Calculations on Sr2Ca6Mn8O23 (space group Pmm2) with HSE06 yield a sizes of the largest moments within atomic spheres (Mn) of 3.02 μB.

With HSE06, we obtain for Ba2RhIrO6 (space group C2/m) a sizes of the largest moments within atomic spheres (Ir) of 0.86 μB, a sizes of the largest moments within atomic spheres (O) of 0.17 μB and a sizes of the largest moments within atomic spheres (Rh) of 0.12 μB.

Calculations on lithium hexafluororhodate(IV) (space group P42/mnm) with HSE06 yield a sizes of the largest moments within atomic spheres (Rh) of 0.62 μB.

With HSE06, we obtain for CsCoF4 (space group I4/mcm) a sizes of the largest moments within atomic spheres (Co) of 3.14 μB and a sizes of the largest moments within atomic spheres (F) of 0.16 μB.

With HSE06, we obtain for strontium copper titanate (space group Im-3) a sizes of the largest moments within atomic spheres (Cu) of 0.74 μB.

Calculations on Cu2F3 (space group Imm2) with HSE06 yield a sizes of the largest moments within atomic spheres (Cu) of 0.44 μB.

Calculations on NaMnCl4 (space group C2/c) with HSE06 yield a sizes of the largest moments within atomic spheres (Mn) of 3.75 μB.

Calculations on Tl3Br7F (space group Cm) with HSE06 yield a sizes of the largest moments within atomic spheres (Tl) of 0.21 μB and a sizes of the largest moments within atomic spheres (Br) of 0.12 μB.

With HSE06, we obtain for Cs2K3IrO6 (space group C2/m) a sizes of the largest moments within atomic spheres (Ir) of 0.79 μB and a sizes of the largest moments within atomic spheres (O) of 0.23 μB.

With HSE06, we obtain for Na2FeU2(C2O4)6·4H2O (space group P-1) a sizes of the largest moments within atomic spheres (Fe) of 3.54 μB and a sizes of the largest moments within atomic spheres (U) of 1.74 μB.

Calculations on KTi2Cl6 (space group C2/m) with HSE06 yield a sizes of the largest moments within atomic spheres (Ti) of 1.18 μB.

Calculations on BiCrAsO6 (space group C2) with HSE06 yield a sizes of the largest moments within atomic spheres (Cr) of 1.68 μB.

With HSE06, we obtain for Bi3Cu2Sb3O14 (space group R-3m) a sizes of the largest moments within atomic spheres (Cu) of 0.80 μB.

With HSE06, we obtain for ZnIn2CrCl6 (space group Cm) a sizes of the largest moments within atomic spheres (Cr) of 3.41 μB.

With HSE06, we obtain for Sr2Fe2F10·H2O (space group Cmce) a sizes of the largest moments within atomic spheres (Fe) of 4.11 μB and a sizes of the largest moments within atomic spheres (F) of 0.10 μB.

Calculations on TlSr4Fe2O9 (space group Fmm2) with HSE06 yield a sizes of the largest moments within atomic spheres (Fe) of 3.66 μB and a sizes of the largest moments within atomic spheres (O) of 0.21 μB.

With HSE06, we obtain for Mn7CrO16 (space group P2/m) a sizes of the largest moments within atomic spheres (Mn) of 2.70 μB and a sizes of the largest moments within atomic spheres (Cr) of 1.77 μB.

With HSE06, we obtain for Fr2Np3O8(TeO3)2 (space group P-1) a sizes of the largest moments within atomic spheres (Np) of 0.83 μB.

Calculations on RbCeCoF6 (space group Imma) with HSE06 yield a sizes of the largest moments within atomic spheres (Co) of 2.64 μB and a sizes of the largest moments within atomic spheres (Ce) of 0.94 μB.

Calculations on Ag(BF4)F (space group C2/c) with HSE06 yield a sizes of the largest moments within atomic spheres (Ag) of 0.59 μB.

Calculations on C4H10Cl2CuN2O4 (space group C2/c) with HSE06 yield a sizes of the largest moments within atomic spheres (Cu) of 0.73 μB.

With HSE06, we obtain for TlAgScCl6 (space group C2) a sizes of the largest moments within atomic spheres (Ag) of 0.40 μB and a sizes of the largest moments within atomic spheres (Cl) of 0.13 μB.

With HSE06, we obtain for Na2UPuBr8 (space group P2/m) a sizes of the largest moments within atomic spheres (Pu) of 4.79 μB and a sizes of the largest moments within atomic spheres (U) of 2.77 μB.

With HSE06, we obtain for Rb3Tl3MnCl8 (space group R-3m) a sizes of the largest moments within atomic spheres (Mn) of 4.54 μB.